Computed values

With r²SCAN, we obtain for yttrium aluminum antimonide (Y₁₀Al₃Sb₃) (P6̄2m) a cell volume V of 442.9 Å³, a number of atoms in the cell of 16 and a volume per atom of 27.68 Å³.

With GGA-PBEsol, we obtain for Ru₂SiO (P6̄m2) a volume of the conventional unit cell (8 atoms) of 93.57 Å³.

With HSE, we obtain for strontium mercury titanium oxide (Sr₇HgTi₁₂O₃₂) (Cm) a cell volume (Z = 2) of 1367 Å³.

With MS-B86bl, we obtain for chromium iron cobalt nitride (Cr₂FeCo₉N₃) (P3̄m1) a conventional cell volume (15 atoms) of 156.8 Å³.

Calculations on wurtzite cadmium(II) selenide (P6₃mc) with GGA-PBEsol yield a cell volume (Z = 2) of 112.1 Å³.

With rev-vdW-DF2, we obtain for the Ti-W-Al compound Ti₂WAl₅ (Pmm2) a cell volume V of 124.7 Å³, a number of atoms in the cell of 8 and a volume per atom of 15.59 Å³.

With DFT-LDA, we obtain for the Li-Rh-Au-Cd compound LiRh₄Au₂Cd (Pmmm) a volume of the unit cell of 116.9 Å³, a number of formula units Z of 1 and a volume per atom of 14.61 Å³.

With r2SCAN+U, we obtain for chromous chloride (Pnnm) a cell volume (Z = 2) of 140.9 Å³.

Calculations on alpha-trilithium nitride with BLYP yield a unit cell volume (Z = 1) of 44.70 Å³ and a volume per atom of 11.18 Å³.

With HSE06+D3(BJ), we obtain for platinum vanadium tin sulfide (PtV₂SnS₈) (P2/m) a volume of the conventional unit cell of 220.2 Å³ and a number of atoms in the cell of 12.

Calculations on the Ta-Pt-Sn compound TaPt₁₂Sn₃ (R3̄m) with r²SCAN yield a volume of the unit cell (hexagonal axes, 48 atoms) of 775.7 Å³.

Calculations on glaserite-type K₃LuV₂O₈ with r²SCAN yield a unit cell volume (Z = 1) of 223.0 Å³.